First-principles data

- hexagonal Tl3PO4 (thallous phosphate) (#173), at 300 kelvin: DFT (r2SCAN) volumetric heat capacity at constant volume 1.62 MJ/(m³ K)
- Cd4Al6O12S (I-43m), at 600 K: DFT (r2SCAN) volumetric heat capacity at constant volume 2.48 MJ/(m³ K), third-order force as a percentage of the second-order force for classical thermal displacements 22